DFT results

[r²SCAN] Li2Ni3F12 (P312, trigonal): calculated band gap = 1.0 eV
[PET-OMAD-S (machine-learned potential)] Ga3AlSb4 (P-4m2, tetragonal): volume per atom = 29 Å³ per atom